Simulation summary

[r²SCAN] LuYB4 [No. 191]: unit cell volume = 69.72 Å³, number of formula units Z = 1
[r²SCAN] tetragonal BaO2 [I4/mmm]: unit cell volume (6 atoms) = 99.56 Å³
[SevenNet-l3i5 (machine-learned potential)] Cd4ZnSe5 [No. 166]: unit cell volume (hexagonal axes) = 686.2 Å³, number of formula units Z = 3
[r2SCAN+rVV10] Sr2PdO3 [No. 71]: unit cell volume = 178.4 Å³, number of atoms in the cell = 12, volume per atom = 14.87 Å³
[GGA-PBE] WGeSi [No. 65]: unit cell volume (12 atoms) = 174.7 Å³, volume per atom = 14.56 Å³
[SevenNet-l3i5 (machine-learned potential)] RbKNaSb [No. 187]: unit cell volume = 321.2 Å³, number of atoms in the cell = 8
[r²SCAN] Zr3Ta2Ga2Si [No. 63]: unit cell volume (32 atoms) = 590.1 Å³
[GGA-PBEsol] NbZrN2 [No. 187]: unit cell volume = 44.14 Å³, number of formula units Z = 1
[r2SCAN+U] Sr2SnMoO6 [No. 14]: unit cell volume = 262.2 Å³, number of atoms in the cell = 20
[r²SCAN] Mg2Pt3O8 [No. 186]: unit cell volume (26 atoms) = 295.4 Å³
[GGA-PBEsol] Sc2OSeF2 [No. 166]: unit cell volume (hexagonal axes) = 466.5 Å³, number of atoms in the cell = 36, volume per atom = 12.96 Å³
[r²SCAN] FeBe3 [No. 139]: unit cell volume = 65.92 Å³, number of atoms in the cell = 8, volume per atom = 8.240 Å³
[HSEsol] MgZnSi [P63/mmc]: unit cell volume = 106.1 Å³, number of atoms in the cell = 6, volume per atom = 17.69 Å³
[MACE-MPA-0 (machine-learned potential)] BeZn3STe3 [No. 160]: unit cell volume (hexagonal axes, 24 atoms) = 614.1 Å³
[GGA-PBEsol] NbPtPd4 [No. 10]: unit cell volume = 89.76 Å³, number of formula units Z = 1, volume per atom = 14.96 Å³
[r2SCAN+rVV10] Tl2Cu2GeSe4 [No. 72]: unit cell volume (Z = 4) = 851.4 Å³, volume per atom = 23.65 Å³
[r²SCAN] Ag3AsSe3 [No. 161]: unit cell volume (hexagonal axes, 42 atoms) = 1006 Å³, volume per atom = 23.96 Å³
[r2SCAN+U] Li3Mn4O8 [No. 12]: unit cell volume (30 atoms) = 289.2 Å³, volume per atom = 9.640 Å³
[PET-OMAD-S (machine-learned potential)] AgVO3 [No. 8]: unit cell volume (Z = 2) = 179.5 Å³
[r²SCAN] Cs2SiO2F2 [No. 62]: unit cell volume = 597.5 Å³, number of atoms in the cell = 28, volume per atom = 21.34 Å³
[CHGNet 0.3.0 (machine-learned potential)] Fe2Se3O12 [No. 14] (remark: not the ground state): unit cell volume = 968.9 Å³, number of atoms in the cell = 68
[r²SCAN] CsMo6Te7 [No. 148]: unit cell volume (hexagonal axes) = 2431 Å³, number of atoms in the cell = 84, volume per atom = 28.94 Å³
[PET-MAD-S 1.6 (machine-learned potential)] NbMo2 [P-3m1]: unit cell volume = 49.39 Å³, number of atoms in the cell = 3, volume per atom = 16.46 Å³
[PET-OMat-S (machine-learned potential)] In2Al2As3Sb [No. 160]: unit cell volume (hexagonal axes) = 671.9 Å³, number of formula units Z = 3